{"compound": "Ti₃MoC₂N₂", "space_group": "No. 65", "method": "HSE06", "remark": "doubtful: it includes the strain energy of another functional's geometry", "heat of formation [eV/atom]": -1.15}
{"compound": "wurtzite GaN", "space_group": "P63mc", "system": "As on N's site next to S on N's site", "method": "HSE06", "(1+/2+) defect level above the top of the valence band [eV]": 0.17, "(1+/2+) defect level below the bottom of the conduction band [eV]": 3.02}